First-principles data

## EuInGe$_{2}$O$_{7}$ (C2, #5)
HSE06 results
computed direct band gap: 3.57 eV

## EuAsO2Br (P21/m)
HSE06 results
computed direct band gap: 2.45 eV

## BeCl2 (I-43m)
PBE0 results
computed direct band gap: 8.77 eV
D$_{calc}$: 1.67 g/cm3
energy relative to competing phases: 23 meV atom⁻¹
experiment: BeCl2 (α' (metastable, orthorhombic body-centred, SiS2 type), Ibam): density 1.899 g/cm³

## K$_{3}$Co$_{2}$F$_{7}$ (C2, #5)
HSE06 results
computed direct band gap: 5.10 eV